{"formula": "NaMgBi", "sg": "P63mc, no. 186", "xc": "r2SCAN+rVV10", "unit cell volume [Å³]": 659.5, "number of formula units Z": 8}